Fe2TlNaBr8 (C2/m) / r²SCAN+U+rVV10 shifted to the HSE06 gap / direct-transition absorption onset at α = 1 × 10⁴ cm⁻¹ 2.89 eV / calculated energy difference ΔE (absorption onset minus band gap) 0.10 eV / direct-transition absorption onset at α = 10 × 10⁴ cm⁻¹ 2.98 eV / direct-transition absorption coefficient α(589 nm) 0.00 per μm / ideal solar cell efficiency for a 0.5 μm thick absorber with direct absorption only 5.8 %
ZrSe3 (zirconium triselenide) (Cmcm), (010) facet, terminated by 2 Se, with Zr beneath / r²SCAN+rVV10 / E_cleav 18.7 meV/Å^2 / azimuthally averaged tensile surface stress 0.0 N/m
ZrGeF6 (P2/c), electrons as charge carriers / HSE06 + SOC / peak τ-scaled power factor σS²/τ at room temperature 7.7 ×10¹⁰ W/(m K² s) / peak τ-scaled power factor σS²/τ at 600 K 8.8 ×10¹⁰ W/(m K² s) / peak τ-scaled power factor σS²/τ at 900 K 8.3 ×10¹⁰ W/(m K² s)
Heusler SnAg2Li / r2SCAN / CIELAB lightness L* 67 / a* coordinate in CIELAB color space -9 / color parameter b* -17 / C*_ab 19
GaMn2Nb (Fm-3m) / r2SCAN / elastic constant C12 95.49 GPa / elastic constant C44 95.16 GPa / largest single-site spin moment (m_max) 3.471 μB / Hill-averaged Poisson ratio 0.284 / aggregate compressional wave velocity V_P 5.007 km/s / polycrystalline transverse sound velocity 2.752 km/s
FeO2Cl (C2/m) / PBEsol (remark: doubtful) / cell volume per atom 12.2 Å³ per atom
VTi2S6 (P-1) / HSE06 / calculated bandgap in the monolayer limit 0.58 eV
Ga3In3SeTe5 (Cm), Ga-site Pb (PbGa) (site 2 of 3), site fraction 1/9 / HSE06+D3(BJ) / calculated gap between the highest occupied and lowest unoccupied levels 0.000 eV
W3ZrFr2O12 (C2), Fr monovacancy (VFr), under the most favorable growth conditions for the defect / r²SCAN with HSE06 band edges / defect formation energy with E_F halfway between the VBM and CBM 0.90 eV
chalcopyrite cadmium germanium diarsenide (I-42d), temp. 300 K / r²SCAN+rVV10 / median mean free path (MFP) of heat-conducting phonons 220 nm / thermal-conductivity-weighted median phonon group velocity 2.1 km/s / median lifetime of heat-carrying phonons 82 ps
In5CoTm (P4/mmm) / r2SCAN / Im ε_inter at ħω = 0.5 eV 39 / Im ε_inter at ħω = 0.75 eV 36 / Im ε_inter at ħω = 1 eV 29 / Im ε_inter at ħω = 1.25 eV 27 / Im ε_inter at ħω = 1.5 eV 26 / Im ε_inter at ħω = 2 eV 38
P in place of Si at the interface of SiO2 on Si(001), model with a dimer, 1.69×10¹⁴ per cm² / r2SCAN (remark: includes band bending; an idealized interface; this method failed its lab check) / upward shift of the SiO2 band edges relative to silicon caused by the dopant -0.43 eV
NaCs2AsBr6 (Fm-3m) / HISS / band gap calculated with HISS 3.51 eV / calculated HISS minimum direct gap minus fundamental gap 0.25 eV
C2H18F6N8O2Si (P-1) / r²SCAN+rVV10 / distance to the convex hull 88 meV atom⁻¹ / cohesive energy of the solid 4.02 eV/atom / calculated density 1.79 g/cc
FrAsBrF3 (C2/m) / r2SCAN / distance to the convex hull 0.0 meV atom⁻¹ / calculated density 4.88 g/cc / heat of formation with spin-orbit effects included -2.210 eV/atom
TlK (Cmce) / r2SCAN / distance to the convex hull 0.0 meV atom⁻¹ / cohesive energy of the solid 1.65 eV/atom / calculated density 5.04 g/cc / heat of formation with spin-orbit effects included -0.225 eV/atom; vs measured: formation enthalpy -13.5 kcal/mol (298 K)